r2SCAN meta-GGA predicts that MoCo2Zn [#123] has a molybdenum 4d density of states at the Fermi energy per eV per molybdenum atom of 0.59, a cobalt 3d density of states at the Fermi energy per eV per cobalt atom of 0.52 and a zinc 3d density of states at the Fermi energy per eV per zinc atom of 0.018.